First-principles data

Within Boltzmann equation in r2SCAN+rVV10, Tb$_{6}$MgO$_{6}$Cl$_{8}$ (space group #164) (temperature: 300) is found to have a mean phonon Γ/ω (r2SCAN+vdW, 300 K) of 1.5 % and a proportion of κ$_{L}$ due to wave-like phonon tunnelling at 300 K (Boltzmann equation, r2SCAN) of 1 %.